Computed values

Formula  Symmetry  Functional  Cell volume V [Å³]  Number of formula units Z
Be$_2$IrPt  Fm$\bar{3}$m  DFT-PBE  178.6  4